First-principles data

| Compound | Symmetry | Theory | Depth of the opposite-spin VBM below the overall VBM [eV] | Conduction band edge splitting ΔEc between spin channels [eV] |
|---|---|---|---|---|
| triclinic Cr3 Nb2 O16 Ti3 | No. 1 | r2SCAN+U | 1.22 | 1.58 |
| cubic Cr1 F6 Fr2 Rb1 | No. 225 | r2SCAN+U | 2.30 | 0.81 |
| monoclinic Cr2 Na3 Pd1 Se6 | No. 12 | DFT-r2SCAN | 0.52 | 0.01 |